Simulation summary

We ran r2SCAN+rVV10 with HSE06 band edges on the CuInS2(110) [I-42d]/BeTe(110) [F-43m] heterojunction (remark: this method missed its lab check) and found that its CBO (CuInS2 relative to BeTe) is -1.62 eV.

We ran r2SCAN+rVV10 with dielectric-dependent hybrid r2SCAN band edges on the ZnSe(110) [F-43m]/GaP(110) [F-43m] heterojunction (remark: this method missed its lab check) and found that its CBO (ZnSe relative to GaP) is -0.21 eV.

When the BeTe(100) [F-43m]/AlAs(100) [F-43m] heterojunction, fit 2 is calculated with r2SCAN+rVV10 with dielectric-dependent hybrid r2SCAN band edges (remark: this method missed its lab check), the CBO (BeTe relative to AlAs) is 1.15 eV.

We ran r2SCAN+rVV10 with HSE06 band edges on the Ca3BiN(100) [Pm-3m]/Ca4As2O(001) [I4/mmm] heterojunction and found that its CBO (Ca3BiN relative to Ca4As2O) is -0.354 eV.

When the BeTe(110) [F-43m]/CuInSe2(110) [I-42d] heterojunction is calculated with HSE06 (remark: this method missed its lab check), the CBO (BeTe relative to CuInSe2) is 1.75 eV.

Experimentally, the interface of Ge with AlAs has a conduction band offset of 0.67 eV (in size, average, amorphous or crystalline Ge on AlAs and AlAs on Ge(100), photoemission). We ran r2SCAN+rVV10 on the AlAs(110) [F-43m]/Ge(110) [Fd-3m] heterojunction (remark: this method missed its lab check) and found that its CBO (AlAs relative to Ge) is 0.14 eV.